Crystal; Symmetry; Case; Method; Median free path (heat carriers) [nm]; Median speed (heat carriers) [km/s]; Median lifetime (heat carriers) [ps]
monoclinic chromium tungsten oxide CrWO3; #14; at 600 kelvin; r2SCAN+U; 27; 3.0; 7.5
monoclinic strontium vanadium nitride Sr2VN3; #15; at 300 kelvin; r2SCAN meta-GGA; 4.0; 2.6; 2.1